Calculated properties

According to r2SCAN, Mg2Sn2As3P (space group C2) has a κ_ph,a (300 K, r2SCAN BTE) of 13.41 W/m·K, a lattice thermal conductivity along the b axis at 300 K (BTE, r2SCAN) of 12.22 W/m·K, a lattice contribution to the c-axis thermal conductivity at 300 K from Boltzmann transport theory at the r2SCAN level of 11.97 W/m·K, a phonon mean-free-path at a normalised accumulated thermal conductivity of 0.5 at 300 K (Peierls–Boltzmann equation, r²SCAN) of 211.1 nm, an isotopically pure average lattice thermal conductivity at 300 K (r2SCAN, BTE) of 13.06 W/m·K and a proportion of heat-carrying phonon scattering due to four-phonon interactions in an r2SCAN BTE calculation at 300 K of 8.6 %.